Simulation summary

Compound  Symmetry  Theory  Result
Al8As7Sb  Pm  MACE-MPA-0 (machine-learned potential)  unit cell volume 385.8 Å³; number of formula units Z 1
Al2Ti3O5  P-1  r2SCAN+U  unit cell volume 646.2 Å³; number of atoms in the cell 60
InAsTe3  Cm  r2SCAN+rVV10  volume of the conventional unit cell 298.2 Å³; number of atoms in the cell 10
SrH2  Fm-3m  r2SCAN  cell volume (Z = 4) 201.2 Å³
zinc-blende GaSb  -  PBE  conventional cell volume 240.1 Å³; number of formula units Z 4
HfNb3C4  Pm-3m  PBEsol  unit cell volume (Z = 1) 90.10 Å³
SiTe2  Ibam  r2SCAN  unit-cell volume 450.8 Å³; number of formula units Z 4
Na2SiO3  Cmc2_1  HSE06  volume of the unit cell (24 atoms) 309.8 Å³
Mg5S2Te3  I-4m2  LDA  unit cell volume 562.2 Å³; number of formula units Z 2
LaTaO4  P2_1/m  HSE06  cell volume V (12 atoms) 168.7 Å³
Ag4GeS4  I-4  PBE  unit cell volume (Z = 2) 380.2 Å³
HfTaC2  P4/mmm  LDA  unit cell volume 44.86 Å³; number of formula units Z 1
ScAuGe  F-43m  MS2  unit cell volume (12 atoms) 240.1 Å³; volume per atom 20.01 Å³
hawleyite (CdS)  -  PBEsol  cell volume V (Z = 4) 198.6 Å³; volume per atom 24.83 Å³
NiPdIn2  Fm-3m  r2SCAN  unit cell volume (Z = 4) 261.9 Å³
SnGeSb4Te8  C2/m  rVV10  cell volume V 932.7 Å³; number of formula units Z 2
Cu2O3  Fdd2  r2SCAN  cell volume V (Z = 8) 392.0 Å³
BeHg3S4  P-43m  SCAN  unit cell volume (Z = 1) 178.0 Å³
CsAuBrCl2  I4/mcm  r2SCAN+rVV10  conventional cell volume (Z = 4) 609.0 Å³
Mn2CoGe2  P-6m2  r2SCAN  volume of the unit cell 73.20 Å³; number of atoms in the cell 5
β-Ga2O3  -  LDA  cell volume 203.7 Å³; number of formula units Z 4
K2AgPuCl8  P-1  r2SCAN+U  unit cell volume (12 atoms) 378.5 Å³
Ag4Zn2SnSiO8  P1  PBEsol  volume of the unit cell 218.3 Å³; number of formula units Z 1; volume per atom 13.65 Å³
La2ScGa  I4/mmm  r2SCAN  cell volume V (Z = 4) 488.8 Å³
MnFe3O5  Cmcm  r2SCAN+U+rVV10  cell volume (36 atoms) 365.0 Å³; volume per atom 10.14 Å³
ThMo2O6  Pnma  r2SCAN+U  unit cell volume (36 atoms) 464.0 Å³
IrCu4Al5  C2/m  HSE06  unit cell volume (20 atoms) 284.7 Å³
TiTaMoAl  P4mm  PBEsol  unit-cell volume (4 atoms) 64.20 Å³
NiGe2  Cmce  LDA  unit cell volume 347.0 Å³; number of atoms in the cell 24
Hf3TiN4  Pm-3m  MACE-MPA-0 (machine-learned potential)  conventional cell volume 89.92 Å³; number of formula units Z 1; volume per atom 11.24 Å³
wurtzite-stannite Cu2HgSiS4  -  SevenNet-l3i5 (machine-learned potential)  unit cell volume (16 atoms) 315.4 Å³
Bi2S2Se  R3m  vdW-DF  unit cell volume (hexagonal axes) 455.2 Å³; number of formula units Z 3; volume per atom 30.35 Å³